Entropy at 300 K: calculated and measured

### B1 MgS
| source | value | notes |
|---|---|---|
| DFT-PBE | 51.96 J/(K mol MgS) | calculated |
| DFT-r2SCAN | 49.68 J/(K mol MgS) | calculated |
| PET-OMAD-S (machine-learned potential) | 50.84 J/(K mol MgS) | calculated |
| DFT (LDA) | 49.34 J/(K mol MgS) | calculated |
| DFT-PBEsol | 50.5 J/(K mol MgS) | calculated |
| measured | 50.3 J/(mol K) | standard entropy, cubic, 298 K |
| measured | 50.33 J/(mol K) | standard entropy, 298.15 K |
| measured | 12.03 cal/(mol K) | standard entropy, 298 K |
| measured | 50.4 J/(mol K) | standard entropy, 298 K |

### rock-salt KCl (Fm-3m)
| source | value | notes |
|---|---|---|
| DFT (LDA) | 77.94 J/(K mol KCl) | calculated |
| DFT-PBEsol | 82.82 J/(K mol KCl) | calculated |
| DFT-PBE | 85.36 J/(K mol KCl) | calculated |
| PET-OMAD-S (machine-learned potential) | 84.2 J/(K mol KCl) | calculated |
| measured | 82.68 J/(mol K) | standard entropy, 298 K |
| measured | 82.59 J/(mol K) | standard entropy, 298.15 K |
| measured | 83 J/(mol K) | standard entropy, 298 K |

### ilmenite-type ZnTiO3
| source | value | notes |
|---|---|---|
| DFT-PBEsol | 93.05 J/(K mol ZnTiO3) | calculated |
| PET-OMAD-S (machine-learned potential) | 95.4 J/(K mol ZnTiO3) | calculated |
| measured | 95 J/(mol K) | standard entropy, 298 K |

### hexagonal LaBr3 (P63/m)
| source | value | notes |
|---|---|---|
| DFT-PBEsol | 173.1 J/(K mol LaBr3) | calculated |
| measured | 177.82 J/(mol K) | standard entropy, 298 K |
| measured | 182 J/(mol K) | standard entropy, hexagonal, 298 K |